At the DFT (r2SCAN) level, ZnIrNbO6 (P42nm) shows a magnetic moment per formula unit of 0.00 μB. According to DFT (PBEsol), Co₃Ti₅ (P4/mmm, tetragonal) has a net moment of 0.45 μB/formula unit.